First-principles data

With Boltzmann equation in r2SCAN+rVV10, we obtain for chalcopyrite BeGeAs2 a fractional contribution of intermode tunnelling to κph at T = 300 K from the phonon Boltzmann equation in r2SCAN of 0.29 %, a lattice thermal conductivity anisotropy ratio κ_max/κ_min at 300 K (BTE, r2SCAN) of 1.04, a r2SCAN BTE phonon thermal conductivity κph in the direction of poorest heat conduction at 300 K of 45.84 W/(m·K), a mean phonon Γ/ω at 300 K (r2SCAN BTE) of 0.25 % and a direction-averaged lattice contribution to the thermal conductivity at 300 K from Boltzmann transport theory at the r2SCAN level of 47.05 W/(m·K).
With Boltzmann equation in r2SCAN+rVV10, we obtain for orthorhombic Ga4P3N [Amm2, #38] a fractional contribution of intermode tunnelling to κph at T = 300 K from the phonon Boltzmann equation in r2SCAN of 0.67 % and a mean phonon Γ/ω at 300 K (r2SCAN BTE) of 1.35 %.
Calculations on hexagonal VS [P63/mmc, #194] with Boltzmann equation in r2SCAN yield a fractional contribution of intermode tunnelling to κph at T = 300 K from the phonon Boltzmann equation in r2SCAN of 0.73 % and an average frequency-normalised phonon broadening at 300 K at the r2SCAN level of 0.8 %.
With Boltzmann equation in r2SCAN, we obtain for tetragonal MgGaAlO4 [P4122, #91] a fractional contribution of intermode tunnelling to κph at T = 300 K from the phonon Boltzmann equation in r2SCAN of 3.65 %, a lattice thermal conductivity anisotropy ratio κ_max/κ_min at 300 K (BTE, r2SCAN) of 1.13, a lowest directional κL at 300 K (r2SCAN) of 19.6 W/(m·K), a mean phonon Γ/ω at 300 K (r2SCAN BTE) of 1.15 % and a direction-averaged lattice contribution to the thermal conductivity at 300 K from Boltzmann transport theory at the r2SCAN level of 20.47 W/(m·K).